When Cs2AuBr (Cmcm) is calculated with HSE06, the unit-cell volume is 747.6 Å³, the number of atoms in the cell is 16 and the volume per atom is 46.73 Å³.
We ran PET-OMat-S (machine-learned potential) on intermetallic ZrLi (P4/nmm) and found that its unit-cell volume is 86.83 Å³ and its number of formula units Z is 2.
When cubic AlAs is calculated with PBE, the unit-cell volume is 188.9 Å³ and the number of atoms in the cell is 8.
We ran r2SCAN+U on Ba2YFeO6 (Fm-3m) and found that its unit-cell volume is 551.6 Å³ and its number of formula units Z is 4.
When intermetallic Fe<sub>7</sub>Co (R-3m) is calculated with PBEsol, the unit-cell volume (hexagonal axes, Z = 3) is 262.2 Å³.
When intermetallic NbIrAgAl (F-43m) is calculated with HISS, the unit-cell volume (Z = 4) is 250.7 Å³ and the volume per atom is 15.67 Å³.
When the lanthanum aluminum silicide LaAl<sub>2</sub>Si<sub>2</sub> (P-3m1) is calculated with r2SCAN-L, the unit-cell volume is 107.7 Å³ and the number of formula units Z is 1.
We ran PBEsol on Cd<sub>2</sub>IP (P3m1) and found that its unit-cell volume (4 atoms) is 123.3 Å³.
When the bismuth niobium carbide BiNbC<sub>2</sub> (R3m) is calculated with r2SCAN+rVV10, the unit-cell volume (hexagonal axes) is 231.5 Å³ and the number of atoms in the cell is 12.
When GeMg<sub>4</sub>O<sub>8</sub>Sn (F-43m) is calculated with PBEsol, the unit-cell volume is 599.7 Å³, the number of formula units Z is 4 and the volume per atom is 10.71 Å³.
We ran r2SCAN+rVV10 on GeTe<sub>3</sub>Zr (C2/m) and found that its unit-cell volume (20 atoms) is 620.4 Å³.
When Pd4GeSi (P-6m2) is calculated with CHGNet 0.3.0 (machine-learned potential), the unit-cell volume is 90.02 Å³ and the number of formula units Z is 1.
We ran MACE-MPA-0 (machine-learned potential) on GeO<sub>5</sub>Pb<sub>3</sub> (P-43m) and found that its unit-cell volume (9 atoms) is 158.7 Å³.
We ran PBEsol on Cd<sub>2</sub>MgSeTe<sub>3</sub>Zn (P1) and found that its unit-cell volume is 244.9 Å³ and its number of formula units Z is 1.
We ran HSE06 on the bismuth manganese gallium oxide Bi<sub>12</sub>MnGa<sub>11</sub>O<sub>48</sub> (Cmmm) and found that its unit-cell volume (144 atoms) is 1680 Å³.
We ran PBE on the cesium magnesium antimonide Cs<sub>4</sub>MgSb<sub>2</sub> (R-3m) and found that its unit-cell volume (hexagonal axes, Z = 3) is 1215 Å³.
When C<sub>2</sub>SeTeZr<sub>4</sub> (P-6m2) is calculated with r²SCAN, the unit-cell volume is 138.9 Å³ and the number of formula units Z is 1.
When the copper tin tungsten oxide Cu<sub>2</sub>SnWO<sub>6</sub> (R-3) is calculated with LAK, the unit-cell volume (hexagonal axes) is 336.7 Å³ and the number of formula units Z is 3.
When ZnSn3O4 (I4mm) is calculated with PET-OMat-S+D3(BJ) (machine-learned potential), the unit-cell volume (16 atoms) is 273.5 Å³ and the volume per atom is 17.09 Å³.
We ran r2SCAN+rVV10 on C12H22Si2 (P21/c) and found that its unit-cell volume (Z = 2) is 671.0 Å³ and its volume per atom is 9.320 Å³.
We ran optB88-vdW on the lithium lutetium gallium sulfide LiLu<sub>4</sub>GaS<sub>8</sub> (F-43m) and found that its unit-cell volume is 1292 Å³ and its number of atoms in the cell is 56.
When ordered AlP<sub>0.2</sub>As<sub>0.8</sub> (R3m) is calculated with GFN1-xTB (tight binding), the unit-cell volume (hexagonal axes, 30 atoms) is 647.4 Å³ and the volume per atom is 21.58 Å³.
We ran PBEsol on Ge<sub>2</sub>Mg<sub>2</sub>O<sub>8</sub>Sn (C2/m) and found that its unit-cell volume (26 atoms) is 286.3 Å³ and its volume per atom is 11.01 Å³.
We ran r²SCAN on CrN<sub>32</sub>Si<sub>15</sub> (R-3) and found that its unit-cell volume (hexagonal axes, 144 atoms) is 1063 Å³.
We ran PBEsol on SrCaAg2As2 (P-3m1) and found that its unit-cell volume (6 atoms) is 137.3 Å³ and its volume per atom is 22.88 Å³.
We ran r²SCAN on intermetallic Sr<sub>2</sub>AuAl (R3m) and found that its unit-cell volume (hexagonal axes, 12 atoms) is 431.4 Å³.
We ran vdW-DF3-opt2 on GeO<sub>8</sub>Sr<sub>6</sub> (Fm-3m) and found that its unit-cell volume is 1006 Å³, its number of atoms in the cell is 60 and its volume per atom is 16.77 Å³.
When intermetallic AlPd<sub>2</sub> (I4/mmm) is calculated with PBEsol, the unit-cell volume is 84.79 Å³ and the number of formula units Z is 2.
We ran r²SCAN on ordered Al<sub>0.5</sub>Ga<sub>0.5</sub>Pd (Cmcm) and found that its unit-cell volume (16 atoms) is 229.3 Å³.
When the barium zirconium selenide BaZrSe<sub>3</sub> (Pm-3m) is calculated with r2SCAN+rVV10, the unit-cell volume is 143.7 Å³, the number of atoms in the cell is 5 and the volume per atom is 28.74 Å³.
We ran r²SCAN on In2SbAs (P4/mmm) and found that its unit-cell volume is 102.6 Å³ and its number of formula units Z is 1.
When the lanthanum lutetium oxide La<sub>3</sub>Lu<sub>5</sub>O<sub>12</sub> (Pm) is calculated with PBE, the unit-cell volume (20 atoms) is 291.2 Å³.